Simulation summary

formula	symmetry	method	D(E) averaged from about 0.2 eV below to about 0.2 eV above E_F [states/eV per atom]	VRH shear modulus G [GPa]	Hill-averaged Young's modulus [GPa]	c11 [GPa]	c12 [GPa]	c13 [GPa]
YRu2GeAs	I4mm	HSE03	0.297	84.90	215.5	281.0	107.6	94.11